{"formula": "AgMg2GaTe4", "sg": "No. 121", "xc": "GGA-PBEsol", "Debye temperature ΘD from the average sound velocity [K]": 178.5}